r²SCAN gives Ca3Ir3Ge8 in C2/m an absorptive part of the interband relative permittivity at 0.5 eV of 77, an absorptive part of the interband relative permittivity at 0.75 eV of 56, an absorptive part of the interband relative permittivity at 1 eV of 45, an absorptive part of the interband relative permittivity at 1.25 eV of 37, an absorptive part of the interband relative permittivity at 1.5 eV of 28 and an absorptive part of the interband relative permittivity at 2 eV of 20. r²SCAN predicts that Zr5CuAl2 in Pbam has an absorptive part of the interband relative permittivity at 0.5 eV of 68, an absorptive part of the interband relative permittivity at 0.75 eV of 52, an absorptive part of the interband relative permittivity at 1 eV of 46, an absorptive part of the interband relative permittivity at 1.25 eV of 32, an absorptive part of the interband relative permittivity at 1.5 eV of 29 and an absorptive part of the interband relative permittivity at 2 eV of 21. r²SCAN predicts that HfBe5 in P6/mmm has an absorptive part of the interband relative permittivity at 3 eV of 15 and an absorptive part of the interband relative permittivity at 5 eV of 8.1. r²SCAN predicts that WRu2Pt4 in C2/m has an absorptive part of the interband relative permittivity at 3 eV of 21 and an absorptive part of the interband relative permittivity at 5 eV of 7.2. r²SCAN predicts that MgNbNi4 in F-43m has an absorptive part of the interband relative permittivity at 0.5 eV of 156, an absorptive part of the interband relative permittivity at 0.75 eV of 73, an absorptive part of the interband relative permittivity at 1 eV of 53, an absorptive part of the interband relative permittivity at 1.25 eV of 38, an absorptive part of the interband relative permittivity at 1.5 eV of 32 and an absorptive part of the interband relative permittivity at 2 eV of 22. r²SCAN gives Cu3Al in I4/mmm an absorptive part of the interband relative permittivity at 0.5 eV of 31, an absorptive part of the interband relative permittivity at 0.75 eV of 12, an absorptive part of the interband relative permittivity at 1 eV of 17, an absorptive part of the interband relative permittivity at 1.25 eV of 8.3, an absorptive part of the interband relative permittivity at 1.5 eV of 4.6 and an absorptive part of the interband relative permittivity at 2 eV of 2.0. r²SCAN predicts that VMn3Co4 in I4/mmm has an absorptive part of the interband relative permittivity at 0.5 eV of 47, an absorptive part of the interband relative permittivity at 0.75 eV of 47, an absorptive part of the interband relative permittivity at 1 eV of 55, an absorptive part of the interband relative permittivity at 1.25 eV of 41, an absorptive part of the interband relative permittivity at 1.5 eV of 35 and an absorptive part of the interband relative permittivity at 2 eV of 32. r²SCAN+rVV10 predicts that Ba2RuZnN in P4/mmm has an absorptive part of the interband relative permittivity at 3 eV of 5.1 and an absorptive part of the interband relative permittivity at 5 eV of 4.1. r²SCAN predicts that MgFeRh4Al2 in P4/mmm has an absorptive part of the interband relative permittivity at 0.5 eV of 19, an absorptive part of the interband relative permittivity at 0.75 eV of 25, an absorptive part of the interband relative permittivity at 1 eV of 26, an absorptive part of the interband relative permittivity at 1.25 eV of 27, an absorptive part of the interband relative permittivity at 1.5 eV of 24 and an absorptive part of the interband relative permittivity at 2 eV of 24. r²SCAN predicts that Nb6MnIn in Pm-3 has an absorptive part of the interband relative permittivity at 0.5 eV of 113, an absorptive part of the interband relative permittivity at 0.75 eV of 82, an absorptive part of the interband relative permittivity at 1 eV of 72, an absorptive part of the interband relative permittivity at 1.25 eV of 57, an absorptive part of the interband relative permittivity at 1.5 eV of 41 and an absorptive part of the interband relative permittivity at 2 eV of 28. r²SCAN gives Ba2Pd5Si4 in Fmmm an absorptive part of the interband relative permittivity at 0.5 eV of 59, an absorptive part of the interband relative permittivity at 0.75 eV of 46, an absorptive part of the interband relative permittivity at 1 eV of 28, an absorptive part of the interband relative permittivity at 1.25 eV of 14, an absorptive part of the interband relative permittivity at 1.5 eV of 11 and an absorptive part of the interband relative permittivity at 2 eV of 7.6. r²SCAN predicts that Fe3Au2 in I4/mmm has an absorptive part of the interband relative permittivity at 0.5 eV of 38, an absorptive part of the interband relative permittivity at 0.75 eV of 30, an absorptive part of the interband relative permittivity at 1 eV of 28, an absorptive part of the interband relative permittivity at 1.25 eV of 21, an absorptive part of the interband relative permittivity at 1.5 eV of 22 and an absorptive part of the interband relative permittivity at 2 eV of 14. r²SCAN gives Ba2Sn2Ge in C2/m an absorptive part of the interband relative permittivity at 3 eV of 14 and an absorptive part of the interband relative permittivity at 5 eV of 6.1. r²SCAN predicts that CaNi12P6 in R-3m has an absorptive part of the interband relative permittivity at 0.5 eV of 58, an absorptive part of the interband relative permittivity at 0.75 eV of 45, an absorptive part of the interband relative permittivity at 1 eV of 41, an absorptive part of the interband relative permittivity at 1.25 eV of 31, an absorptive part of the interband relative permittivity at 1.5 eV of 21 and an absorptive part of the interband relative permittivity at 2 eV of 13. r²SCAN predicts that Ag2AuF8 in C2/m has an absorptive part of the interband relative permittivity at 0.5 eV of 10, an absorptive part of the interband relative permittivity at 0.75 eV of 3.3, an absorptive part of the interband relative permittivity at 1 eV of 2.6, an absorptive part of the interband relative permittivity at 1.25 eV of 9.3, an absorptive part of the interband relative permittivity at 1.5 eV of 12 and an absorptive part of the interband relative permittivity at 2 eV of 9.9. r²SCAN gives Cu2Sb-type MnAlGe an absorptive part of the interband relative permittivity at 3 eV of 17 and an absorptive part of the interband relative permittivity at 5 eV of 14. r²SCAN predicts that SrGa2Sn4 in Cmmm has an absorptive part of the interband relative permittivity at 3 eV of 14 and an absorptive part of the interband relative permittivity at 5 eV of 4.9. r²SCAN+rVV10 gives Y6AsP2Te3 in C2/m an absorptive part of the interband relative permittivity at 0.5 eV of 6.3, an absorptive part of the interband relative permittivity at 0.75 eV of 4.3, an absorptive part of the interband relative permittivity at 1 eV of 2.4, an absorptive part of the interband relative permittivity at 1.25 eV of 1.4, an absorptive part of the interband relative permittivity at 1.5 eV of 3.3 and an absorptive part of the interband relative permittivity at 2 eV of 5.0. r²SCAN predicts that Nb3W2Mo2 in R-3m has an absorptive part of the interband relative permittivity at 0.5 eV of 74, an absorptive part of the interband relative permittivity at 0.75 eV of 40, an absorptive part of the interband relative permittivity at 1 eV of 32, an absorptive part of the interband relative permittivity at 1.25 eV of 30, an absorptive part of the interband relative permittivity at 1.5 eV of 30 and an absorptive part of the interband relative permittivity at 2 eV of 25. r²SCAN gives Ag3Au2In in C2/c an absorptive part of the interband relative permittivity at 0.5 eV of 100, an absorptive part of the interband relative permittivity at 0.75 eV of 66, an absorptive part of the interband relative permittivity at 1 eV of 29, an absorptive part of the interband relative permittivity at 1.25 eV of 15, an absorptive part of the interband relative permittivity at 1.5 eV of 10 and an absorptive part of the interband relative permittivity at 2 eV of 8.6. r²SCAN gives La2NiGa7 in P4mm an absorptive part of the interband relative permittivity at 0.5 eV of 109, an absorptive part of the interband relative permittivity at 0.75 eV of 67, an absorptive part of the interband relative permittivity at 1 eV of 42, an absorptive part of the interband relative permittivity at 1.25 eV of 34, an absorptive part of the interband relative permittivity at 1.5 eV of 32 and an absorptive part of the interband relative permittivity at 2 eV of 26. r²SCAN predicts that Sc2Ru3Al2 in C2/m has an absorptive part of the interband relative permittivity at 0.5 eV of 27, an absorptive part of the interband relative permittivity at 0.75 eV of 42, an absorptive part of the interband relative permittivity at 1 eV of 34, an absorptive part of the interband relative permittivity at 1.25 eV of 36, an absorptive part of the interband relative permittivity at 1.5 eV of 34 and an absorptive part of the interband relative permittivity at 2 eV of 25. r²SCAN+rVV10 predicts that Cs3Ag2PdCl9 in P-3m1 has an absorptive part of the interband relative permittivity at 3 eV of 0.54 and an absorptive part of the interband relative permittivity at 5 eV of 0.67. r²SCAN gives Ag4Au5 in I4/mmm an absorptive part of the interband relative permittivity at 3 eV of 6.2 and an absorptive part of the interband relative permittivity at 5 eV of 4.4. r²SCAN+rVV10 predicts that InSn2Bi in P4/mmm has an absorptive part of the interband relative permittivity at 0.5 eV of 139, an absorptive part of the interband relative permittivity at 0.75 eV of 52, an absorptive part of the interband relative permittivity at 1 eV of 54, an absorptive part of the interband relative permittivity at 1.25 eV of 55, an absorptive part of the interband relative permittivity at 1.5 eV of 42 and an absorptive part of the interband relative permittivity at 2 eV of 24. r²SCAN gives Cu8Se3S3 in R-3m an absorptive part of the interband relative permittivity at 3 eV of 5.0 and an absorptive part of the interband relative permittivity at 5 eV of 8.6. r²SCAN gives Ni3Ga2Al in P-3m1 an absorptive part of the interband relative permittivity at 3 eV of 9.0 and an absorptive part of the interband relative permittivity at 5 eV of 7.1. r²SCAN predicts that HfRhPtGa in I-4m2 has an absorptive part of the interband relative permittivity at 0.5 eV of 48, an absorptive part of the interband relative permittivity at 0.75 eV of 33, an absorptive part of the interband relative permittivity at 1 eV of 21, an absorptive part of the interband relative permittivity at 1.25 eV of 25, an absorptive part of the interband relative permittivity at 1.5 eV of 25 and an absorptive part of the interband relative permittivity at 2 eV of 26. r²SCAN predicts that La2Ag4Al5 in Immm has an absorptive part of the interband relative permittivity at 3 eV of 12 and an absorptive part of the interband relative permittivity at 5 eV of 6.7. r²SCAN gives MgZrP2 in R-3m an absorptive part of the interband relative permittivity at 3 eV of 5.9 and an absorptive part of the interband relative permittivity at 5 eV of 14. r²SCAN+rVV10 predicts that AgIn3As2Te2 in P-4m2 has an absorptive part of the interband relative permittivity at 3 eV of 7.8 and an absorptive part of the interband relative permittivity at 5 eV of 11. r²SCAN predicts that tetragonal ZrAl3 has an absorptive part of the interband relative permittivity at 3 eV of 17 and an absorptive part of the interband relative permittivity at 5 eV of 14.